Computed values

At the r2SCAN level, hexagonal HoPdPb (space group P6̄2m) shows an orientationally averaged coefficient of linear thermal expansion αL at 300 K from fully quasiharmonic r²SCAN calculations of 15.3 10⁻⁶/K and a degree of cancellation of the positive thermal expansivity contribution by negative-γ phonon modes at T = 300 K (r2SCAN meta-GGA) of 4 %.